Task: estimate the PBEsol result for bcc barium metal (at 4.5 GPa).
Answer: mean Fermi speed 4.678 10⁵ m/s, direction-averaged Drude plasma frequency 4.253 eV and ρ × λ (directional average) 14.79 10⁻¹⁶ Ω m²

Q: What does optB88-vdW give for CoCu2Ti in P4mm, no. 99?
A: The mean Fermi speed is 2.658 10⁵ m/s.

Q: What does PBE give for NiAs-type nickel(II) telluride?
A: The mean Fermi speed is 4.759 10⁵ m/s.

Task: estimate the WC result for CsCl-type RuZr (-3% biaxial strain in the (001) plane) (remark: doubtful).
Answer: mean Fermi speed 6.106 10⁵ m/s

Task: estimate the PBEsol result for CuAu-type BiNa.
Answer: mean Fermi speed 10.23 10⁵ m/s, VRH shear modulus G 17.11 GPa, Hill-averaged Young's modulus 43.61 GPa, C11 82.03 GPa, C12 10.62 GPa and C13 14.62 GPa

Task: estimate the LAK result for TaMo3 in P4/mmm (on the lattice of WMo3).
Answer: mean Fermi speed 7.309 10⁵ m/s

Task: estimate the r2SCAN result for L12 Ag3In (-0.5% biaxial strain in the (001) plane).
Answer: mean Fermi speed 12.56 10⁵ m/s, direction-averaged Drude plasma frequency 8.552 eV, free-carrier plasma energy in the ab plane 8.567 eV, Drude plasma frequency for light polarized along c 8.523 eV, ρ × λ (directional average) 9.193 10⁻¹⁶ Ω m² and product of resistivity and electron mean free path in the ab plane 9.115 10⁻¹⁶ Ω m²

Task: estimate the vdW-DF result for B19 MoPt.
Answer: mean Fermi speed 3.541 10⁵ m/s